[r²SCAN+rVV10] V2B3(111) deposited on LaCu2(0001): work of separation = 3.32 J/m², shortest distance across = 2.00 Å, contact potential = 0.45 eV
[r²SCAN shifted to the HSE06 gap] LiVOsGe [F-43m]: direct absorption at 589 nm = 87 per μm, efficiency of an ideal solar cell 0.5 μm thick by direct absorption = 14.3 %
[SOGGA] Sr2PdPtP2 [Pc]: formation energy = -1.02 eV per atom
[DFT-r2SCAN] NaTiVS4 [Cm]: bulk over shear modulus = 1.88, longitudinal sound speed = 5.03 km/s, transverse sound speed = 2.81 km/s, mean sound speed = 3.12 km/s, Debye temperature = 341 K, minimum lattice thermal conductivity = 0.80 W/(m K)